Computed values

* tetragonal Ag2 B1 In1 Se4 in I$\bar{4}$, No. 82: HSE06 + SOC relaxation-time-normalized electrical conductivity of the undoped crystal parallel to the a axis at 900 K 0.00083 ×10¹⁸ per Ω m s, undoped electrical conductivity over relaxation time along the c axis at 900 K 0.00078 ×10¹⁸ per Ω m s